Computed values

BEEF-vdW predicts that VPtTe<sub>4</sub> [#164] has a unit cell volume (Z = 1) of 164.6 Å³.